First-principles data

According to HSE, Al₂GaIn₅N₈ (Cm, #8) (remark: doubtful: it includes the strain energy of another functional's geometry) has a formation energy referenced to the Cm phases of In₅Al₃N₈ and In₅Ga₃N₈ of 0.640 meV/atom.